Calculated properties

With r²SCAN+U, we obtain for LiWF6 (P-1) a magnetization of 0.11 T. Calculations on interstitial H in WOF4 (I4) with r²SCAN+rVV10 with HSE06 band edges (remark: further charges may be stable) yield a zero-phonon line for hole capture in charge state 0 of 3.93 eV, a structural relaxation energy after a defect of charge 0 captures a hole of 0.93 eV, an avg. phonon energy (h⁺ capture at q = 0) of 93 meV, a Huang–Rhys factor S (lower bound, hole capture, q = 0) of 10.0, a classical barrier height Eb for nonradiative h⁺ capture at q = 0 of 2.41 eV and a photoluminescence peak energy for radiative recombination of a valence-band hole with the defect in charge state 0 of 3.00 eV. Calculations on Rb4AuBrCl2 (I4/mmm) with r²SCAN+SOC yield an energy separation of the spin-split valence bands of 0.00 meV, a valence-band linear Rashba/Dresselhaus spin-splitting coefficient of 0.00 eV Å, a conduction-band spin splitting of 0.00 meV and a spin-splitting strength α in the conduction band of 0.00 eV Å. Calculations on Hf6Al6N (Fd-3m) with r2SCAN yield a computed electronic band gap Eg with SOC included of 0.00 eV. Calculations on α-AlAsO4(01-12)/trigonal GaPO4(10-12) with r²SCAN+rVV10 with HSE06 band edges yield a valence band offset Ev(AlAsO4) − Ev(GaPO4) of -0.235 eV and a conduction band offset Ec(AlAsO4) − Ec(GaPO4) of -0.717 eV. Calculations on Ba10Bi4O3 (I4/mmm) with r²SCAN+rVV10 yield an average volume per atom of 34 Å³/atom. Calculations on KInBr4 (potassium tetrabromoindate) (Pnna) with r²SCAN+rVV10 yield a main component Vzz of the EFG tensor at K of -0.28 ×10²¹ V/m², a K quadrupolar asymmetry parameter ηQ of 0.75, a K quadrupolar coupling constant CQ (absolute value) of 0.411 MHz, a highest K NQR frequency of 0.224 MHz, a main component Vzz of the EFG tensor at In of -3.60 ×10²¹ V/m² and an In quadrupolar asymmetry parameter ηQ of 0.39. With r2SCAN, we obtain for the Ca5Ga3(101) surface (I4/mcm) (terminated by half a layer of Ca over Ga, Ca and Ca) a WF of 3.1 eV. With r²SCAN+rVV10, we obtain for SrCaZnSb2 (Cmc21) an average electron effective mass of 0.30 m_0. Calculations on Bi6MgNb3O18 (P1) with r2SCAN yield a main component Vzz of the EFG tensor at Mg of -1.00 ×10²¹ V/m², a Mg quadrupolar asymmetry parameter ηQ of 0.65, a Mg quadrupolar coupling constant CQ (absolute value) of 4.84 MHz and a highest Mg NQR frequency of 1.35 MHz. With HSE06, we obtain for Tl2BaSe2 (R-3m) a computed Eg (direct) of 2.12 eV, a computed electronic band gap Eg with SOC included of 1.82 eV and a computed Eg^dir (with SOC) of 1.82 eV. With r2SCAN, we obtain for Sc2Pt3Cu3 (Pmmm) a shortest Cu–Cu distance of 2.72 Å, a dNN(Sc–Pt) of 2.72 Å and a dNN(Pt–Cu) of 2.73 Å.